Computed values

r2SCAN with HSE06 band edges predicts that As on Se's site in RuSe2 (Pa-3) (in the growth that favours it most) has a defect formation energy ΔH_D,q (q = 0, E_F = E_V) of 1.66 eV and a defect formation energy ΔH_D,q (q = -1, E_F = E_V) of 1.69 eV.
r2SCAN meta-GGA gives rhombohedral KAtF2 (R-3m) a V_zz at the K nucleus of 3.06 ×10²¹ V/m², a potassium electric field gradient (EFG) asymmetry parameter of 0.00, a magnitude of e²qQ/h at the K site of 4.45 MHz, a highest-frequency K NQR line of 2.23 MHz, a V_zz at the At nucleus of 469 ×10²¹ V/m² and an astatine electric field gradient (EFG) asymmetry parameter of 0.00.
r2SCAN meta-GGA gives tetragonal AuCo2Nb2 (P4/mbm) a DOS at E_F with SOC of 0.59 per eV per atom.
r2SCAN+rVV10 predicts that AgSn2GeAs4 (I-42m) has a formation energy from the elements of 0.03 eV per atom.
DFT (PBEsol) predicts that monoclinic AlIn5P4Sb2 (Cm) has a volume per atom of 27.4 A^3/atom.
r2SCAN meta-GGA gives monoclinic InIrBa3 (P2_1/c) a formation energy from the elements of -0.34 eV per atom.
HSE06 hybrid DFT gives SmZrF7 (P21/c) (remark: 4f levels left out) a calculated min. direct gap of 8.63 eV.
r2SCAN+rVV10 shifted to the HSE06 gap gives trigonal Bi2AcLi2Cs (P-3m1) a calculated absorption onset relative to the band gap of 0.33 eV, a direct absorption edge (α = 10 μm⁻¹) of 1.82 eV, a direct optical absorption coefficient α at λ = 589 nm of 41 per μm and a η_max of an ideal 0.5 μm thick solar cell (direct transitions only) of 24.4 %.
r2SCAN+U+rVV10 gives RbCaMnCl6 (C2) a formation energy from the elements of -1.95 eV per atom.
DFT (PBEsol) gives Nb4Ru (Fmmm) (remark: without LO-TO splitting) a highest phonon wavenumber at q = 0 (without LO–TO splitting) of 228 cm^-1.
r2SCAN meta-GGA gives hexagonal Al4Au6Ca (P-6m2) a bare conduction-electron plasma energy E_p of 5.56 eV, a lowest of the three principal unscreened plasma energies of 5.32 eV, a first (lowest) plasmon energy of 10.77 eV, a localized surface plasmon resonance quality factor −ε_1/ε_2 at 633 nm of 0.72, a solar-weighted absorptance of an optically thick sample of 28 % and a fraction of daylight transmitted by a 10-nm-thick film of 25 %.
r2SCAN+rVV10 gives monoclinic H2Cl6Se (C2/c) an energy separation between the two highest valence bands of 0.18 eV.
r2SCAN meta-GGA gives a film of Re on Cd2SeTe(001) an interface energy of 1.49 J/m².
r2SCAN meta-GGA predicts that Ba3Au3Al (C2/m) has a ρλ along the worst axis of 50.3 ×10⁻¹⁶ Ω m².
r2SCAN+rVV10 gives rhombohedral Bi6GeSe10 (R-3m) a mean atoms-in-molecules (AIM) charge on Bi of 1.10 e, a mean atoms-in-molecules (AIM) charge on Ge of 0.75 e and a mean atoms-in-molecules (AIM) charge on Se of -0.73 e.
r2SCAN+SOC predicts that LaCoS3 (Pnma) has a spin splitting ΔE_VB of 0.00 meV, a k-linear spin-splitting coefficient of the valence band of 0.00 eV Å, a spin splitting of the conduction band of 0.00 meV and a SOC-induced spin-splitting parameter α (conduction band) of 0.00 eV Å.
r2SCAN+rVV10 gives triclinic C14H8Mn2N12W (P-1) an electron effective mass along a direction 2° from [100] of 1.5 m0 and an effective electron mass at 10° to the b* axis of 4.3 m0.
r2SCAN meta-GGA gives SrCaNi2In4 (Amm2) a shear modulus G of 31.3 GPa, an E-modulus of 79.2 GPa, a Poisson ratio of 0.27, a volumetric mass density of 6.55 g/cm³, a hydrostatic bulk modulus of 53.8 GPa and a universal elastic anisotropy (A_U) of 0.72.
r2SCAN meta-GGA predicts that LaPd7Bi2 (I4/mmm) has a volume per atom of 20.0 A^3/atom.
r2SCAN meta-GGA predicts that antiperovskite Mn4N (Pm-3m) (at 600 K) has a median phonon mean free path for heat conduction of 13 nm, a median v_g (heat carriers) of 2.7 km s⁻¹ and a median lifetime of heat-carrying phonons of 6.4 ps.
r2SCAN+D3(BJ) predicts that a Sc_Mg center (4-fold site) in orthorhombic dimagnesium silicate (Cmc2_1) (1 in every 12 substituted) has a total spin moment m_s of the cell of 0.958 μ_B and a largest on-site spin moment of 0.580 μ_B.
HSE06 hybrid DFT gives tetragonal Au2PSe4 (I-42m) (in the Cu2PSe4 lattice) a DOS near E_F (about ±0.2 eV) of 0.618 states/eV per atom.
DFT (PBEsol) predicts that cubic AlRuMnW (F-43m) has a lowest ω_opt(Γ) (< 0 if imaginary) of 164.4 cm^-1.
r2SCAN meta-GGA predicts that monoclinic UAg2Tl2S4 (C2/m) (T/K = 300) has a median phonon mean free path for heat conduction of 2.6 nm, a median v_g (heat carriers) of 1.1 km s⁻¹ and a median lifetime of heat-carrying phonons of 3.3 ps.
r2SCAN+U predicts that Rb2MnP4O12 (P21/c) has a mean atoms-in-molecules (AIM) charge on Rb of 0.91 e, a mean atoms-in-molecules (AIM) charge on Mn of 1.64 e, a mean atoms-in-molecules (AIM) charge on P of 3.87 e and a mean atoms-in-molecules (AIM) charge on O of -1.58 e.
r2SCAN+rVV10 predicts that Ta2IrSe6 (C2/m) has a bulk modulus of 41 GPa.
DFT-LDA predicts that orthorhombic W2MoO8 (Amm2) has a DOS near E_F (about ±0.4 eV) of 0.306 states/eV per atom.
DFT (PBEsol) gives Fe6InGaB (P-6) (spins ferromagnetic) a volume per atom of 11.9 A^3/atom.
DFT (PBEsol) predicts that MgB4 (Pnma) (+1.2% biaxial strain in the (001) plane) (remark: doubtful: the gap is so narrow that the bands may be inverted) has a direction-averaged hole mass m_h (harmonic mean) of 0.218 m0.
r2SCAN meta-GGA gives orthorhombic Al11Ta4Ti9 (Cmmm) a saturation magnetization of 0.067 T and a spin polarization at E_F of 8 %.
r2SCAN meta-GGA gives orthorhombic FeMgB14 (Imma) a conduction-band density-of-states effective mass of 0.55 m0, a CB effective density of states at 300 K of 1e+19 per cm³, an E(next same-spin CB) − E(lowest CB) of 0.16 eV, a hole mass of 6.7 m0, a hole density-of-states effective mass of 11 m0 and a valence-band effective DOS at 300 K of 8.6e+20 per cm³.
DFT (PBEsol) predicts that tetragonal copper cadmium germanium selenide (+1% biaxial strain parallel to (001)) has an energy difference ΔE with respect to the unstrained lattice of 0.800 meV/atom.